r2SCAN gives lanthanum beryllate (C2/c, monoclinic) a shear modulus of 82.4 GPa, a modulus of elasticity of 210 GPa, a Poisson's ratio of 0.27, a ρ of 6.07 g/cc, a hydrostatic bulk modulus of 150 GPa and a universal anisotropy factor AU of 0.48. Measurements on it find a density of 6.061 g/cm³ (monoclinic, single crystal).